r2SCAN+rVV10 gives rhombohedral Tl₃Y₃PaS₈ (space group R3̄m) a mean Bader charge on thallium atoms of 0.63 e, a mean Bader charge on yttrium atoms of 2.02 e, a mean Bader charge on protactinium atoms of 2.22 e and a mean Bader charge on sulfur atoms of -1.27 e.
r2SCAN meta-GGA predicts that Ca2ScGaSe5 (space group Cmc21) has an unsigned quadrupole coupling constant (QCC) of Ga of 19.0 MHz and a highest Ga NQR frequency of 10.3 MHz.
r2SCAN+rVV10 predicts that K4Np3VTe8 (space group R-3m) has a DOS at E_F of 0.38 per eV per atom.
r2SCAN meta-GGA gives HfPt6In (space group P4/mmm) a CIE L* of 81, a color coordinate a* of 3, a b* value of -3 and a chroma C* of 5.
r2SCAN meta-GGA gives triclinic IrP₃O₉ (space group P1̄) (300 K) a cubic anharmonic force as a percentage of the harmonic force at classical thermal displacements of 13, a Γ_4ph as a percentage of Γ_total for heat-carrying phonons of 29 and a tunnelling contribution as a percentage of thermal conductivity of 5.
r2SCAN+rVV10 predicts that triclinic K₄NiP₂S₈ (space group P1̄) has an effective mass of holes at 6° to the b-axis of 7.2 m0, a valence-band hole effective mass at an angle of 6° to the reciprocal axis a* of 12 m0 and a hole effective mass at 3 degrees from the crystallographic c direction of 22 m0.
optB86b-vdW+U gives MoTlOCl4 (space group C2) (-0.75% biaxial strain in the (100) plane) a magnetization M of 0.14 μ_B/atom.
AMSET without the carriers' screening of phonons (r2SCAN's bands fitted to HSE06's, with spin-orbit coupling) predicts that tetragonal BaSr₃Bi₂O (space group I4mm) has an AMSET-calculated hole mobility μ_h at 600 K of 44 cm²/Vs, a (S²σ)_max for hole doping (AMSET, T = 600 K) of 5.0 μW/(cm K²), an AMSET-predicted Seebeck coefficient α at n_h = 10¹⁹ cm⁻³ and T = 600 K of 259 μV/K, a ZT_max (p-type, T = 600 K, κ_ph assumed) of 0.27, a hole mobility μ_h at 600 K along the second-highest-mobility axis (AMSET) of 66 cm²/Vs and a polar optical phonon scattering rate of holes in the pure crystal at 600 K of 158.8 per ps.